DFT results

stibioclaudetite (SbAsO$_3$) by HSE06+D3 => net spin moment 0.00 Bohr magnetons per atom
KFeGaF$_6$ (#15) by r2SCAN+U => net spin moment 0.44 Bohr magnetons per atom
Y$_3$Co$_6$Ga$_2$ (#229) by DFT-r2SCAN => net spin moment 0.67 Bohr magnetons per atom
YTaGe (#129) by r2SCAN+rVV10 => net spin moment 0.22 Bohr magnetons per atom
Cu$_4$NiS$_4$ (#121) by DFT-r2SCAN => net spin moment 0.00 Bohr magnetons per atom
AgCuFeF$_6$ (#15) by r2SCAN+U => net spin moment 0.00 Bohr magnetons per atom
La$_2$HgO$_2$S$_2$ (#12) by DFT-r2SCAN => net spin moment 0.00 Bohr magnetons per atom
MnCoNi$_{14}$ (#38) by DFT-r2SCAN => net spin moment 0.96 Bohr magnetons per atom